Calculated properties

| compound | space group | case | method | remark | result |
|---|---|---|---|---|---|
| gudmundite (FeSSb) | - | V_Fe center | r²SCAN with HSE06 band edges | further charges may be stable | transition level ε(+1/0) measured from the VBM 0.73 eV; transition level ε(+1/0) measured down from the CBM 0.59 eV; transition level ε(0/−1) measured from the VBM 0.80 eV; transition level ε(0/−1) measured down from the CBM 0.52 eV; transition level ε(−1/−2) measured from the VBM 1.13 eV; transition level ε(−1/−2) measured down from the CBM 0.18 eV |
| HgCd3S4 | P-43m | S on Hg's site | HSE06 | - | transition level ε(+2/+1) measured from the VBM 0.08 eV; transition level ε(+2/+1) measured down from the CBM 1.58 eV; transition level ε(+1/0) measured from the VBM 0.65 eV; transition level ε(+1/0) measured down from the CBM 1.02 eV |
| Ga2S4Te | I4/m | O_S center | r²SCAN+rVV10 with HSE06 band edges | further charges may be stable | transition level ε(+1/0) measured from the VBM 0.04 eV; transition level ε(+1/0) measured down from the CBM 2.54 eV |
| amorphous GeO (atomic ratio Ge:O = 33.3:66.7) | - | Cu_i center, mean across sites | HSE06 | this method failed its lab check; a learned potential made the glass | transition level ε(+2/+1) measured from the VBM 1.49 eV; transition level ε(+2/+1) measured down from the CBM 3.74 eV; transition level ε(+1/0) measured from the VBM 4.63 eV; transition level ε(+1/0) measured down from the CBM 0.59 eV; transition level ε(0/−1) measured from the VBM 3.99 eV; transition level ε(0/−1) measured down from the CBM 1.23 eV |
| As2BaO8Sr2 | R-3m | V_O center, 18h site at (0.16, 0.84, 0.56) | HSE06 | further charges may be stable; The perfect crystal gains by a distortion that a defect or a carrier set off in another calculation, so it is probably unstable at 0 K, and these numbers are for the undistorted form | transition level ε(+2/0) measured from the VBM 2.56 eV; transition level ε(+2/0) measured down from the CBM 3.54 eV |
| Mg3TeO6 | R-3 | interstitial Mg | DD-RSH-CAM | further charges may be stable | transition level ε(+2/+1) measured from the VBM 5.94 eV; transition level ε(+2/+1) measured down from the CBM 1.29 eV; transition level ε(+1/0) measured from the VBM 6.08 eV; transition level ε(+1/0) measured down from the CBM 1.15 eV |
| S5Sr2TiZn | Cmc2_1 | V_S center, Wyckoff position 4a (0, 0.28, 0.04) | DD-RSH-CAM | further charges may be stable; By its imaginary polar vibration the perfect crystal would distort at 0 K, and these numbers are for the undistorted form | transition level ε(+2/+1) measured from the VBM 0.89 eV; transition level ε(+2/+1) measured down from the CBM 0.78 eV |
| BeCd3Te4 | I-42m | Al_Be center | r²SCAN+rVV10 with HSE06 band edges | - | transition level ε(+1/0) measured from the VBM 2.05 eV; transition level ε(+1/0) measured down from the CBM 0.02 eV |
| HfO2 | Pca2_1 | Mo_Hf center | HSE06 | - | transition level ε(+2/+1) measured from the VBM 2.11 eV; transition level ε(+2/+1) measured down from the CBM 3.97 eV; transition level ε(+1/0) measured from the VBM 2.46 eV; transition level ε(+1/0) measured down from the CBM 3.63 eV; transition level ε(0/−1) measured from the VBM 3.81 eV; transition level ε(0/−1) measured down from the CBM 2.27 eV |
| KNaNdO5Ta | P4/nmm | Ti_Ta center | r²SCAN with HSE06 band edges | 4f levels left out | transition level ε(+1/0) measured from the VBM 0.76 eV; transition level ε(+1/0) measured down from the CBM 4.21 eV; transition level ε(0/−1) measured from the VBM 1.10 eV; transition level ε(0/−1) measured down from the CBM 3.87 eV |
| AgCuGa2Se2Te2 | C2 | N_Se center | r²SCAN+rVV10 with HSE06 band edges | - | transition level ε(0/−1) measured from the VBM 0.04 eV; transition level ε(0/−1) measured down from the CBM 1.15 eV |
| C14H11LiO4 | P-1 | N_O center, 2i site at (0.47, 0.93, 0.12) | r²SCAN+rVV10 with HSE06 band edges | - | transition level ε(0/−1) measured from the VBM 2.17 eV; transition level ε(0/−1) measured down from the CBM 2.27 eV |
| Br2Zn | I4_1/acd | Zn_i center | HSE06 | further charges may be stable | transition level ε(+2/+1) measured from the VBM 2.50 eV; transition level ε(+2/+1) measured down from the CBM 2.01 eV; transition level ε(+1/0) measured from the VBM 2.72 eV; transition level ε(+1/0) measured down from the CBM 1.79 eV |
| rhombohedral B4C | R-3m | Si on C's site, site 3a at 0 0 0 | DD-RSH-CAM | - | transition level ε(+2/+1) measured from the VBM 0.06 eV; transition level ε(+2/+1) measured down from the CBM 2.61 eV; transition level ε(+1/0) measured from the VBM 0.75 eV; transition level ε(+1/0) measured down from the CBM 1.91 eV |
| Cu3Sb4Tb3 | I-43d | Zr_Tb center | DD-RSH-CAM | further charges may be stable; 4f levels left out | transition level ε(+1/0) measured from the VBM 0.36 eV; transition level ε(+1/0) measured down from the CBM 0.00 eV |